DFT results

r²SCAN+rVV10 predicts that Co2MnTe6 [C2/m, no. 12] has a magnetization of 0.15 T and a spin polarisation at the Fermi level of 9 %.
HSE06+BSE gives BeHF [I2_12_12_1, no. 24] (biaxially strained by -1% in the (100) plane) an E_b^exc of the direct-exciton ground state of 1.666 eV, an E_opt (first bright exciton) of 6.284 eV and an index of refraction n at a wavelength of 589 nm accounting for electron-hole attraction of 1.568.